First-principles data

| Crystal | Space group | Functional | Remark | Magnetic moment [μB/formula unit] |
|---|---|---|---|---|
| Nd3MnAlS7 | P63 | r²SCAN | 4f moments left out | 0.00 |
| rhombohedral HfHgO3 | R-3c | r²SCAN | - | 0.00 |
| orthorhombic lanthanum yttrium sulfide | Ibca | HSE06 | - | 0.00 |
| orthorhombic HfDy2S5 | Pnma | r²SCAN | 4f moments left out | 0.00 |
| tetragonal Rh4GdB4 | P4_2/nmc | r²SCAN | - | 0.00 |
| CrMnB2 | Amm2 | r²SCAN | - | 0.00 |
| CaMgZr2N4 | R-3m | r²SCAN | - | 0.00 |
| GdIr2Si2 | I4/mmm | WC | - | 0.00 |
| Y10Sn3Te3 | P-62m | r2SCAN+rVV10 | - | 2.96 |
| NbNi8 | I4/mmm | optB86b-vdW+SOC | - | 0.71 |
| cubic Mn3CuLiSe4 | P-43m | HSE06 | - | 0.00 |
| orthorhombic ScYGe3 | C222_1 | r²SCAN | - | 0.00 |
| monoclinic PtFe3B4 | Pm | BLYP | another spin order may be lower | 2.05 |
| YCrPd6 | P4/mmm | r²SCAN | not the ground state | 3.29 |
| orthorhombic Ni3Lu2B6 | Cmmm | PBE | - | 0.00 |
| cubic InZnSc | F-43m | r²SCAN | - | 0.00 |
| cubic Ir3Cr | Pm-3m | PBEsol | - | 1.07 |
| orthorhombic LuSI | Pmmn | vdW-DF-cx | - | 0.00 |
| tetragonal V2DyGdO8 | I-4m2 | r²SCAN | another spin order may be lower | 12.0 |
| Rh4Co2In2BC | I4/mmm | rMGGAC | another spin order may be lower | 2.83 |
| rhombohedral MnPbZn2O6 | R3 | PBEsol+U | another spin order may be lower | 3.0 |
| orthorhombic Mn19Co4S14 | Amm2 | r²SCAN | - | 22.07 |
| Cs2TlAgF6 | Fm-3m | r2SCAN+rVV10 | - | 0.00 |
| monoclinic PdMnLa2O6 | P2_1/c | PBE | - | 2.9 |
| trigonal Mn2HgCdTe4 | P3m1 | r²SCAN | not the ground state | 10.0 |
| rhombohedral UHg2CsI6 | R-3 | r2SCAN+U | - | 0.00 |
| tetragonal aluminium orthovanadate | I-4 | r²SCAN | - | 0.00 |
| monoclinic Bi2CaO4 | C2/m | r²SCAN | - | 0.00 |
| rhombohedral Hf3Sb2N2 | R-3m | r²SCAN | - | 0.00 |
| L10 PtCr | - | r²SCAN | - | 0.00 |
| monoclinic BiLi3F6 | Cc | r²SCAN | - | 0.00 |
| monoclinic LiSb3O8 | P2_1/c | HSE06 | - | 0.00 |